Computed values

| compound | space group | case | functional | remark | result | experimental value |
|---|---|---|---|---|---|---|
| ordered Ge0.5Si0.5O2 | P3121 | - | DFT-r2SCAN | - | largest shear thickness coupling k2 4.1 %; largest clamped film e31f 0.32 C/m²; largest harvesting figure 2.3 GPa | - |
| Ca3IrGa3 | C2/m | - | DFT-r2SCAN | - | states at the Fermi level per eV per atom of its element (Ca 3d) 0.41; states at the Fermi level per eV per atom of its element (Ir 5d) 0.56; states at the Fermi level per eV per atom of its element (Ga 4s) 0.045; states at the Fermi level per eV per atom of its element (Ga 4p) 0.72 | - |
| Tl2CuNbS4 | Fddd | - | r2SCAN+rVV10 | - | mean Bader basin volume (Tl) 30.6 Å³; mean Bader basin volume (Cu) 13.4 Å³; mean Bader basin volume (Nb) 13.5 Å³; mean Bader basin volume (S) 28.6 Å³ | - |
| BaLaTe2 | R-3m | (0001)-plane biaxial strain: -1% | DFT-r2SCAN | without LO-TO splitting | top optical phonon 138 cm-1 | - |
| Li4Sr3As2P2 | Immm | - | DFT-r2SCAN | - | mean electron mass 0.56 m_e | - |
| HfZrO4 | - | Mg migration by the interstitial mechanism, ordered ferroelectric, charge +2 | RPA+ on r2SCAN's orbitals | this method missed its lab check | migration barrier (along [1 0 0]) 2.33 eV | - |
| Fr3TiCl6 | C2/c | - | r2SCAN+U+rVV10 | - | net moment 0.10 μB/atom | - |
| Tl3AgMo2O8 | P-3m1 | - | r2SCAN shifted to the HSE06 gap | - | refractive index at 589 nm (across c) 2.22; refractive index at 589 nm (along c) 2.25 | - |
| BaPtIn2Sn | I4mm | - | DFT-r2SCAN | - | quadrupole coupling size (In) 268 MHz; highest NQR line (In) 44.0 MHz; field gradient Vzz (Sn) -3.39 ×10²¹ V/m²; field gradient's asymmetry (Sn) 0.00 | - |
| FrMgSb | P4/nmm | antimony-121 Mössbauer spectra | r2SCAN+rVV10 | - | isomer shift against InSb (Sb) 1.11 mm/s; quadrupole coupling (Sb) 0.06 mm/s; field gradient Vzz (Sb) -0.131 ×10²¹ V/m²; field gradient's asymmetry (Sb) 0.00 | - |
| HfRuAl | P-62m | - | DFT-r2SCAN | - | interband ε2 (0.5 eV) 61; interband ε2 (0.75 eV) 31; interband ε2 (1 eV) 32; interband ε2 (1.25 eV) 29; interband ε2 (1.5 eV) 22; interband ε2 (2 eV) 18 | - |
| a-Fe0.82Co0.06B0.12 | - | - | DFT-r2SCAN | a learned potential made the glass | harmonic heat capacity (500 K) 0.470 J/(g K); harmonic heat capacity (600 K) 0.477 J/(g K) | - |
| Sr2Bi2O2Se3 | C2/m | N_O center, defect formation energy minimized over growth conditions | r2SCAN with HSE06 band edges | - | formation energy with Fermi level in mid gap 3.01 eV | - |
| InP | P42/mnm | - | r2SCAN+rVV10 | - | electron mass (in the ab plane) 0.10 m_e; electron mass (along c) 0.091 m_e | InP (F-43m): electron mass 0.08 m_e (300 K); InP (zincblende, F-43m): electron mass 0.08 m_e (298 K) |
| HfTi3In3 | P63/m | - | DFT-r2SCAN | - | field gradient Vzz (Hf) 17.0 ×10²¹ V/m²; field gradient's asymmetry (Hf) 0.09; quadrupole coupling size (Hf) 1386 MHz; highest NQR line (Hf) 297 MHz; field gradient Vzz (Ti) 2.76 ×10²¹ V/m²; field gradient's asymmetry (Ti) 0.61 | - |
| La2MgFe2 | Cmmm | - | DFT-r2SCAN | - | net moment 0.82 μB/atom | - |